Calculated properties

crystal & space group & system & functional & remark & result \\
\hline
monoclinic Ni$_2$PtFe$_6$ & C2/m, no. 12 & aluminum atom occupying a platinum lattice site, site fraction 1/4 & PBEsol & doubtful: the cells may differ in a second way, such as a distortion that only some of them made, so their differences needn't come from the stated change & density of states within about 0.4 eV of the Fermi energy 0.947 states/eV per atom; spin polarization near the Fermi level -29.58 %; net magnetic moment of the simulation cell (spin only) 66.27 μ_B; maximum local spin moment 2.614 μ_B \\
hexagonal Mo$_2$CSi & P-6m2, no. 187 & - & HSE06 & - & density of states within about 0.4 eV of the Fermi energy 0.349 states/eV per atom \\
tetragonal In$_3$Cs & I-4m2, no. 119 & - & revTPSS & - & density of states within about 0.4 eV of the Fermi energy 0.162 states/eV per atom \\
monoclinic HfHgLaAs$_3$ & P2$_1$/m, no. 11 & - & HSE06 & - & density of states within about 0.4 eV of the Fermi energy 0.187 states/eV per atom \\
U2Co3Si & P63/mmc & - & PBEsol & - & density of states within about 0.4 eV of the Fermi energy 1.571 states/eV per atom; spin polarization near the Fermi level 3.10 %; maximum local spin moment 0.111 μ_B \\
Mg3La2Cu & Pmm2 & - & PBEsol & - & density of states within about 0.4 eV of the Fermi energy 0.848 states/eV per atom; maximum phonon frequency at Γ (simulation cell) 268.2 cm^-1 \\
trigonal Al$_4$CuAg & P3m1, no. 156 & neutral antisite aluminum on the copper sublattice, 24-site supercell & HSE06 & - & density of states within about 0.4 eV of the Fermi energy 0.246 states/eV per atom \\
orthorhombic Cu$_5$Pt$_2$Mn & Pbam, no. 55 & neutral platinum monovacancy, 32-site supercell & HSE06 & - & density of states within about 0.4 eV of the Fermi energy 0.212 states/eV per atom; net magnetic moment of the simulation cell (spin only) 0.002 μ_B; maximum local spin moment 4.364 μ_B \\